r²SCAN gives CrMnRhZn (space group F4̄3m) a reflectance (450 nm) of 41 %, a reflectance (550 nm) of 51 %, a reflectance (633 nm) of 53 % and a reflectance (650 nm) of 54 %.
r²SCAN gives Pt₁₂AgZn₃ (space group P4/mmm) a reflectance (450 nm) of 61 %, a reflectance (550 nm) of 68 %, a reflectance (633 nm) of 69 % and a reflectance (650 nm) of 69 %.